Simulation summary

| Compound | Symmetry | Theory | Result |
|---|---|---|---|
| Al₃Pd₄Hf | No. 166 | r2SCAN | Im ε_inter at ħω = 0.5 eV 45; Im ε_inter at ħω = 0.75 eV 28; Im ε_inter at ħω = 1 eV 19; Im ε_inter at ħω = 1.25 eV 17; Im ε_inter at ħω = 1.5 eV 15; Im ε_inter at ħω = 2 eV 17 |
| IrTa₆Sb | No. 200 | r2SCAN | Im ε_inter at ħω = 0.5 eV 78; Im ε_inter at ħω = 0.75 eV 44; Im ε_inter at ħω = 1 eV 33; Im ε_inter at ħω = 1.25 eV 37; Im ε_inter at ħω = 1.5 eV 38; Im ε_inter at ħω = 2 eV 42 |
| RhAuBi4 | P4/mmm | r2SCAN+rVV10 | Im ε_inter at ħω = 3 eV 15; Im ε_inter at ħω = 5 eV 6.9 |
| Y2Ir5InB2 | P4/mbm | r2SCAN | Im ε_inter at ħω = 0.5 eV 42; Im ε_inter at ħω = 0.75 eV 23; Im ε_inter at ħω = 1 eV 24; Im ε_inter at ħω = 1.25 eV 26; Im ε_inter at ħω = 1.5 eV 24; Im ε_inter at ħω = 2 eV 22 |
| Pd₄CaAs₂ | No. 136 | r2SCAN | Im ε_inter at ħω = 3 eV 7.9; Im ε_inter at ħω = 5 eV 5.4 |
| MnCu₂TlS₄ | No. 121 | r2SCAN | Im ε_inter at ħω = 0.5 eV 15; Im ε_inter at ħω = 0.75 eV 11; Im ε_inter at ħω = 1 eV 4.4; Im ε_inter at ħω = 1.25 eV 2.5; Im ε_inter at ħω = 1.5 eV 3.4; Im ε_inter at ħω = 2 eV 4.8 |
| Sc6Zn23Ge | Fm-3m | r2SCAN | Im ε_inter at ħω = 3 eV 18; Im ε_inter at ħω = 5 eV 8.7 |
| Sn₄Sb₂TeSe | No. 42 | r2SCAN+rVV10 | Im ε_inter at ħω = 0.5 eV 54; Im ε_inter at ħω = 0.75 eV 38; Im ε_inter at ħω = 1 eV 35; Im ε_inter at ħω = 1.25 eV 61; Im ε_inter at ħω = 1.5 eV 54; Im ε_inter at ħω = 2 eV 30 |
| Tl₂MgSc | No. 123 | r2SCAN | Im ε_inter at ħω = 3 eV 12; Im ε_inter at ħω = 5 eV 6.3 |
| AlAu₃Nb₁₂ | No. 47 | r2SCAN | Im ε_inter at ħω = 3 eV 19; Im ε_inter at ħω = 5 eV 9.2 |
| In₅Mg₇ | No. 12 | r2SCAN | Im ε_inter at ħω = 0.5 eV 203; Im ε_inter at ħω = 0.75 eV 106; Im ε_inter at ħω = 1 eV 69; Im ε_inter at ħω = 1.25 eV 57; Im ε_inter at ħω = 1.5 eV 34; Im ε_inter at ħω = 2 eV 16 |
| SrSi₆ | No. 63 | r2SCAN | Im ε_inter at ħω = 3 eV 30; Im ε_inter at ħω = 5 eV 11 |
| Ni4AuN | C2/c | r2SCAN | Im ε_inter at ħω = 0.5 eV 86; Im ε_inter at ħω = 0.75 eV 63; Im ε_inter at ħω = 1 eV 42; Im ε_inter at ħω = 1.25 eV 30; Im ε_inter at ħω = 1.5 eV 25; Im ε_inter at ħω = 2 eV 18 |
| Cu3PO4 | I-42m | r2SCAN | Im ε_inter at ħω = 0.5 eV 2.1; Im ε_inter at ħω = 0.75 eV 1.6; Im ε_inter at ħω = 1 eV 1.3; Im ε_inter at ħω = 1.25 eV 1.2; Im ε_inter at ħω = 1.5 eV 1.2; Im ε_inter at ħω = 2 eV 1.2 |
| Zn₁₅Cu₂La₂ | No. 166 | r2SCAN | Im ε_inter at ħω = 0.5 eV 124; Im ε_inter at ħω = 0.75 eV 61; Im ε_inter at ħω = 1 eV 44; Im ε_inter at ħω = 1.25 eV 36; Im ε_inter at ħω = 1.5 eV 30; Im ε_inter at ħω = 2 eV 26 |
| AgMnSe2 | P-3m1 | r2SCAN | Im ε_inter at ħω = 0.5 eV 59; Im ε_inter at ħω = 0.75 eV 35; Im ε_inter at ħω = 1 eV 11; Im ε_inter at ħω = 1.25 eV 7.7; Im ε_inter at ħω = 1.5 eV 4.7; Im ε_inter at ħω = 2 eV 4.0 |